First-principles data

Calculations on triclinic Ca₂Cr₃O₈ (P1̄, No. 2) with r²SCAN+U yield a Curie transition temperature of 132 K, a mean-field ordering temperature of 300 K, a Curie–Weiss temperature of 298 K, an energy span of the magnon dispersion of 139 meV, a spin wave stiffness D of 53 meV Å² and an exchange stiffness of 0.83 pJ/m.
With r²SCAN, we obtain for LaCu3Ni4O12 (Im-3) a Curie transition temperature of 424 K, a mean-field ordering temperature of 635 K, a Curie–Weiss temperature of 635 K and an energy span of the magnon dispersion of 723 meV.
With r²SCAN, we obtain for triclinic BaSrGdNbO₆ (P1̄, No. 2) a Curie transition temperature of 0.41 K, a mean-field ordering temperature of 0.55 K, a Curie–Weiss temperature of 0.55 K, an energy span of the magnon dispersion of 0.066 meV, a spin wave stiffness D of 0.18 meV Å² and an exchange stiffness of 0.00 pJ/m.
Calculations on tetragonal SrCo₂AsP (I4mm, No. 107) with r²SCAN yield a Curie transition temperature of 110 K, a mean-field ordering temperature of 132 K, a Curie–Weiss temperature of 132 K and an energy span of the magnon dispersion of 178 meV.